DFT results

Hf₅Ge₄ (hafnium germanide) [Pnma], evaluated at temperature T = 300 K
functional: DFT (r2SCAN)
remark: metallic, and in good metals electrons carry most of the heat; the lattice part leaves out scattering by electrons, so may be too high
lattice thermal conductivity within one 100 nm grain (a): 2.5 W/(m K)
lattice thermal conductivity within one 100 nm grain (b): 2.1 W/(m K)
lattice thermal conductivity within one 100 nm grain (c): 2.1 W/(m K)

MgBeSe₂ (magnesium beryllium selenide) [I4̄2d], evaluated at temperature T = 300 K
functional: DFT (r2SCAN)
lattice thermal conductivity within one 100 nm grain (a): 9.2 W/(m K)
lattice thermal conductivity within one 100 nm grain (b): 9.2 W/(m K)
lattice thermal conductivity within one 100 nm grain (c): 8.1 W/(m K)

Ba₂BiCa₂OP [I4mm], evaluated at temperature T = 600 K
functional: r²SCAN+rVV10
lattice thermal conductivity within one 100 nm grain (a): 1.4 W/(m K)
lattice thermal conductivity within one 100 nm grain (b): 1.4 W/(m K)
lattice thermal conductivity within one 100 nm grain (c): 0.48 W/(m K)

chalcopyrite As₂MgSn, evaluated at temperature T = 600 K
functional: r²SCAN+rVV10
lattice thermal conductivity within one 100 nm grain (a): 2.8 W/(m K)
lattice thermal conductivity within one 100 nm grain (b): 2.8 W/(m K)
lattice thermal conductivity within one 100 nm grain (c): 2.9 W/(m K)

LiNbO3-type MgO₃Ti [R3c], evaluated at temperature T = 300 K
functional: DFT (r2SCAN)
lattice thermal conductivity within one 100 nm grain (a): 8.6 W/(m K)
lattice thermal conductivity within one 100 nm grain (b): 8.6 W/(m K)
lattice thermal conductivity within one 100 nm grain (c): 8.2 W/(m K)

Ba2Cu2AlF12 [P-1], at 300 K
functional: DFT (r2SCAN)
lattice thermal conductivity within one 100 nm grain (a): 1.6 W/(m K)
lattice thermal conductivity within one 100 nm grain (b): 1.4 W/(m K)
lattice thermal conductivity within one 100 nm grain (c): 1.4 W/(m K)

InO₈P₂Sc [I4̄m2], evaluated at temperature T = 300 K
functional: DFT (r2SCAN)
lattice thermal conductivity within one 100 nm grain (a): 6.2 W/(m K)
lattice thermal conductivity within one 100 nm grain (b): 6.2 W/(m K)
lattice thermal conductivity within one 100 nm grain (c): 7.9 W/(m K)

BrCsI₂ [Pnma], evaluated at temperature T = 300 K
functional: r²SCAN+rVV10
lattice thermal conductivity within one 100 nm grain (a): 0.32 W/(m K)
lattice thermal conductivity within one 100 nm grain (b): 0.29 W/(m K)
lattice thermal conductivity within one 100 nm grain (c): 0.30 W/(m K)

FeAl₂ intermetallic [Fddd], evaluated at temperature T = 600 K
functional: DFT (r2SCAN)
lattice thermal conductivity within one 100 nm grain (a): 6.3 W/(m K)
lattice thermal conductivity within one 100 nm grain (b): 6.0 W/(m K)
lattice thermal conductivity within one 100 nm grain (c): 6.7 W/(m K)

K₃LiIrO₄ (potassium lithium iridium oxide) [C2/c], evaluated at temperature T = 300 K
functional: DFT (r2SCAN)
lattice thermal conductivity within one 100 nm grain (a): 1.8 W/(m K)
lattice thermal conductivity within one 100 nm grain (b): 0.90 W/(m K)
lattice thermal conductivity within one 100 nm grain (c): 1.3 W/(m K)

CrO₆SbTi [P4₂nm], evaluated at temperature T = 300 K
functional: r²SCAN+U
lattice thermal conductivity within one 100 nm grain (a): 11 W/(m K)
lattice thermal conductivity within one 100 nm grain (b): 11 W/(m K)
lattice thermal conductivity within one 100 nm grain (c): 11 W/(m K)

CrZrTaO₆ (chromium zirconium tantalum oxide) [P4₂nm], evaluated at temperature T = 300 K
functional: r²SCAN+U
lattice thermal conductivity within one 100 nm grain (a): 5.6 W/(m K)
lattice thermal conductivity within one 100 nm grain (b): 5.6 W/(m K)
lattice thermal conductivity within one 100 nm grain (c): 5.1 W/(m K)

Mn₅SnO₁₂ (manganese tin oxide) [C2/m], evaluated at temperature T = 300 K
functional: r²SCAN+U+rVV10
lattice thermal conductivity within one 100 nm grain (a): 40 W/(m K)
lattice thermal conductivity within one 100 nm grain (b): 37 W/(m K)
lattice thermal conductivity within one 100 nm grain (c): 2.2 W/(m K)

BaCa₂O₃ (barium calcium oxide) [P3̄m1], evaluated at temperature T = 300 K
functional: DFT (r2SCAN)
lattice thermal conductivity within one 100 nm grain (a): 3.6 W/(m K)
lattice thermal conductivity within one 100 nm grain (b): 3.6 W/(m K)
lattice thermal conductivity within one 100 nm grain (c): 2.0 W/(m K)

Sr2CaAs2 [Ibam], at 600 K
functional: r²SCAN+rVV10
lattice thermal conductivity within one 100 nm grain (a): 0.85 W/(m K)
lattice thermal conductivity within one 100 nm grain (b): 0.59 W/(m K)
lattice thermal conductivity within one 100 nm grain (c): 0.84 W/(m K)

O₆SiSrTe [P312], evaluated at temperature T = 600 K
functional: DFT (r2SCAN)
lattice thermal conductivity within one 100 nm grain (a): 4.9 W/(m K)
lattice thermal conductivity within one 100 nm grain (b): 4.9 W/(m K)
lattice thermal conductivity within one 100 nm grain (c): 2.3 W/(m K)

Sr₃CoRhO₆ (strontium cobalt rhodium oxide) [C2/c], evaluated at temperature T = 300 K
functional: r²SCAN+U
lattice thermal conductivity within one 100 nm grain (a): 1.8 W/(m K)
lattice thermal conductivity within one 100 nm grain (b): 1.5 W/(m K)
lattice thermal conductivity within one 100 nm grain (c): 2.0 W/(m K)

alpha-Zn3(PO4)2 [C2/c], at 300 K
functional: DFT (r2SCAN)
lattice thermal conductivity within one 100 nm grain (a): 2.0 W/(m K)
lattice thermal conductivity within one 100 nm grain (b): 2.1 W/(m K)
lattice thermal conductivity within one 100 nm grain (c): 1.3 W/(m K)

AsO₈VY₂ [I4̄m2], evaluated at temperature T = 300 K
functional: DFT (r2SCAN)
lattice thermal conductivity within one 100 nm grain (a): 5.6 W/(m K)
lattice thermal conductivity within one 100 nm grain (b): 5.6 W/(m K)
lattice thermal conductivity within one 100 nm grain (c): 8.2 W/(m K)

Mg₁₄CoMnO₁₆ (magnesium cobalt manganese oxide) [P4/mmm], evaluated at temperature T = 300 K
functional: r²SCAN+U
lattice thermal conductivity within one 100 nm grain (a): 12 W/(m K)
lattice thermal conductivity within one 100 nm grain (b): 12 W/(m K)
lattice thermal conductivity within one 100 nm grain (c): 14 W/(m K)

AgCrSnS₄ (silver chromium tin sulfide) [Imma], evaluated at temperature T = 300 K
functional: DFT (r2SCAN)
lattice thermal conductivity within one 100 nm grain (a): 2.4 W/(m K)
lattice thermal conductivity within one 100 nm grain (b): 2.5 W/(m K)
lattice thermal conductivity within one 100 nm grain (c): 1.8 W/(m K)

δ-O₃SiSr, evaluated at temperature T = 600 K
functional: DFT (r2SCAN)
lattice thermal conductivity within one 100 nm grain (a): 1.2 W/(m K)
lattice thermal conductivity within one 100 nm grain (b): 1.3 W/(m K)
lattice thermal conductivity within one 100 nm grain (c): 1.2 W/(m K)

InGa₂AlO₆ (indium gallium aluminum oxide) [C2/c], evaluated at temperature T = 300 K
functional: DFT (r2SCAN)
lattice thermal conductivity within one 100 nm grain (a): 4.8 W/(m K)
lattice thermal conductivity within one 100 nm grain (b): 6.3 W/(m K)
lattice thermal conductivity within one 100 nm grain (c): 8.1 W/(m K)

Zn4Ta2O9 [P-3c1], at 300 K
functional: DFT (r2SCAN)
lattice thermal conductivity within one 100 nm grain (a): 2.3 W/(m K)
lattice thermal conductivity within one 100 nm grain (b): 2.3 W/(m K)
lattice thermal conductivity within one 100 nm grain (c): 2.4 W/(m K)

CuNi₂O₆Te [P1], evaluated at temperature T = 300 K
functional: r²SCAN+U
lattice thermal conductivity within one 100 nm grain (a): 5.6 W/(m K)
lattice thermal conductivity within one 100 nm grain (b): 5.0 W/(m K)
lattice thermal conductivity within one 100 nm grain (c): 5.1 W/(m K)

BFKO₄P [Cc], evaluated at temperature T = 600 K
functional: DFT (r2SCAN)
lattice thermal conductivity within one 100 nm grain (a): 2.4 W/(m K)
lattice thermal conductivity within one 100 nm grain (b): 2.3 W/(m K)
lattice thermal conductivity within one 100 nm grain (c): 0.62 W/(m K)

Cr₂ReO₆ (chromium rhenium oxide) [P4₂/mnm], evaluated at temperature T = 300 K
functional: r²SCAN+U
lattice thermal conductivity within one 100 nm grain (a): 15 W/(m K)
lattice thermal conductivity within one 100 nm grain (b): 15 W/(m K)
lattice thermal conductivity within one 100 nm grain (c): 17 W/(m K)

CoPt3O8 [R-3m], at 300 K
functional: r²SCAN+rVV10
lattice thermal conductivity within one 100 nm grain (a): 47 W/(m K)
lattice thermal conductivity within one 100 nm grain (b): 47 W/(m K)
lattice thermal conductivity within one 100 nm grain (c): 2.1 W/(m K)

B₂MgO₆Pt [R3̄], evaluated at temperature T = 600 K
functional: DFT (r2SCAN)
lattice thermal conductivity within one 100 nm grain (a): 9.7 W/(m K)
lattice thermal conductivity within one 100 nm grain (b): 9.7 W/(m K)
lattice thermal conductivity within one 100 nm grain (c): 4.7 W/(m K)

Ti₂Ru₃As₂ (titanium ruthenium arsenide) [R3m], evaluated at temperature T = 600 K
functional: DFT (r2SCAN)
lattice thermal conductivity within one 100 nm grain (a): 4.8 W/(m K)
lattice thermal conductivity within one 100 nm grain (b): 4.8 W/(m K)
lattice thermal conductivity within one 100 nm grain (c): 3.4 W/(m K)

Ba₂CrS₃ (barium chromium sulfide) [Pnma], evaluated at temperature T = 300 K
functional: r²SCAN+rVV10
lattice thermal conductivity within one 100 nm grain (a): 1.1 W/(m K)
lattice thermal conductivity within one 100 nm grain (b): 2.1 W/(m K)
lattice thermal conductivity within one 100 nm grain (c): 0.92 W/(m K)

INd₃S₈Si₂ [C2/c], evaluated at temperature T = 600 K
functional: DFT (r2SCAN)
lattice thermal conductivity within one 100 nm grain (a): 0.51 W/(m K)
lattice thermal conductivity within one 100 nm grain (b): 0.54 W/(m K)
lattice thermal conductivity within one 100 nm grain (c): 0.61 W/(m K)